DFT results

## t-zirconium oxide, interstitial Na, under the most favorable growth conditions for the defect
r²SCAN with HSE06 band edges results
remark: further charges may be stable
formation energy E_f of the defect with charge +1 for a Fermi level at the top of the valence band: -1.58 eV
formation energy E_f of the defect with charge 0 for a Fermi level at the top of the valence band: 3.66 eV

## HgAg2GeS4 [I-42m], Hg vacancy, under the most favorable growth conditions for the defect
r²SCAN with HSE06 band edges results
remark: further charges may be stable
formation energy E_f of the defect with charge +2 for a Fermi level at the top of the valence band: 1.29 eV
formation energy E_f of the defect with charge 0 for a Fermi level at the top of the valence band: 1.63 eV
formation energy E_f of the defect with charge -1 for a Fermi level at the top of the valence band: 2.25 eV
formation energy E_f of the defect with charge -2 for a Fermi level at the top of the valence band: 2.55 eV

## HfBa2Se2S2 [I4/mmm], interstitial H, under the most favorable growth conditions for the defect
r²SCAN+rVV10 with HSE06 band edges results
formation energy E_f of the defect with charge +1 for a Fermi level at the top of the valence band: 0.03 eV
formation energy E_f of the defect with charge 0 for a Fermi level at the top of the valence band: 1.43 eV

## β-Y2Si2O7 [C2/m], Cl on O's site, site 2c at 0 0 0.5, in the growth that favours it most
r²SCAN with HSE06 band edges results
remark: further charges may be stable
formation energy E_f of the defect with charge +1 for a Fermi level at the top of the valence band: -2.17 eV
formation energy E_f of the defect with charge -1 for a Fermi level at the top of the valence band: 9.46 eV